With r2SCAN+rVV10, we obtain for NbZn₇Hg₂₄Se₃₂ (space group #121) (remark: the magnetic order is undecided) a total magnetic moment of 2.01 μB per formula unit. Calculations on Os2FeSi (space group Fm-3m) with r2SCAN yield a total magnetic moment of 4.03 μB per formula unit. Calculations on YLu₂O₃F₃ (space group #164) with r2SCAN yield a total magnetic moment of 0.00 μB per formula unit. Calculations on Ni₈Ru (space group #139) with LDA (VWN) yield a total magnetic moment of 5.07 μB per formula unit. Calculations on InSb₂S₄I (space group #12) with r2SCAN+rVV10 yield a total magnetic moment of 0.00 μB per formula unit. With r2SCAN, we obtain for AmBaKO₄ (space group #107) a total magnetic moment of 0.00 μB per formula unit. With r2SCAN+rVV10, we obtain for Ta₂KSe₄ (space group #6) a total magnetic moment of 0.00 μB per formula unit. Calculations on Ni₁₆Sc₆P₇ (space group #225) with r2SCAN yield a total magnetic moment of 0.00 μB per formula unit. With PBE, we obtain for Cd₂AuNa₃S₂ (space group #166) a total magnetic moment of 0.00 μB per formula unit. Calculations on Tc₃Nb₃Na₂Te₆ (space group #144) with r2SCAN+rVV10 yield a total magnetic moment of 0.00 μB per formula unit. With HSE06, we obtain for Ru2Co3Ag3 (space group Pmm2) (remark: another spin order may be lower) a total magnetic moment of 10.14 μB per formula unit. With r2SCAN+U, we obtain for Mo₈Zr₇FeO₃₂ (space group #5) a total magnetic moment of 10.00 μB per formula unit. With PBEsol+U, we obtain for AgSmS2 (space group R-3m) (remark: other calculations of this phase find no net moment) a total magnetic moment of 5.19 μB per formula unit. With r2SCAN+rVV10, we obtain for Pu₂BiNa₃Te₆ (space group #12) a total magnetic moment of 0.00 μB per formula unit. With r2SCAN+U, we obtain for perovskite CoKF₃ (space group #221) a total magnetic moment of 0.00 μB per formula unit. Calculations on Cd₂AgPd (space group #225) with r2SCAN yield a total magnetic moment of 0.00 μB per formula unit. With HSEsol, we obtain for Sn₈Zn₇MgAs₁₆ (space group #82) a total magnetic moment of 0.00 μB per formula unit. Calculations on CrNbO4 (space group C2/m) with r2SCAN+U yield a total magnetic moment of 0.00 μB per formula unit. Calculations on Mo₂Sm₂C₃ (space group #12) with r2SCAN (remark: 4f moments left out) yield a total magnetic moment of 0.00 μB per formula unit. Calculations on Fe₂ZnMgF₁₀ (space group #5) with WC (remark: not the ground state) yield a total magnetic moment of 10.00 μB per formula unit. With LDA, we obtain for FeNiCu2 (space group I-4m2) (remark: another spin order may be lower) a total magnetic moment of 3.41 μB per formula unit. With r2SCAN, we obtain for Zn₄BaO₅ (space group #38) a total magnetic moment of 0.00 μB per formula unit. With r2SCAN+rVV10, we obtain for Ta₂Sn₅InS₄ (space group #187) a total magnetic moment of 0.00 μB per formula unit. With r2SCAN, we obtain for Ni₈Co₃Mo (space group #166) a total magnetic moment of 10.01 μB per formula unit. Calculations on MnHfO₄ (space group #13) with r2SCAN+rVV10 (remark: not the ground state) yield a total magnetic moment of 3.0 μB per formula unit. With HSE06, we obtain for Ta₂FeTiBa₄O₁₂ (space group #139) (remark: another spin order may be lower) a total magnetic moment of 4.01 μB per formula unit. With r2SCAN, we obtain for Co₃Fe₃Mn₂Hf₄ (space group #166) (remark: another spin order may be lower) a total magnetic moment of 11.60 μB per formula unit. With LDA, we obtain for NiPtFeMn (space group #47) a total magnetic moment of 0.00 μB per formula unit. With PBEsol, we obtain for CoPt5 (space group P4/mmm) a total magnetic moment of 2.75 μB per formula unit. With r2SCAN, we obtain for FeTcLa₂Si₂ (space group #115) (remark: the magnetic order is undecided) a total magnetic moment of 1.96 μB per formula unit. With r2SCAN+rVV10, we obtain for AlB2-type MgB₂ (space group #191) a total magnetic moment of 0.00 μB per formula unit. Calculations on BiCs₃Se₃ (space group #198) with r2SCAN+rVV10 yield a total magnetic moment of 0.00 μB per formula unit.